Simulation summary

Formula, Symmetry, Functional, Electron mass in the lightest direction [mₑ], Electron mass in the heaviest direction [mₑ], Electrons' distance to the next band at their edge [eV], "Electrons' least distance to the next band, among the states near their edge [eV]", Distance from the electrons' edge to the other spin's [eV], Hole mass in the lightest direction [mₑ]
indium tin telluride In2SnTe, "I-42d, tetragonal", DFT (r2SCAN), 0.03, 0.03, 1.31, 1.22, 0.00, 0.45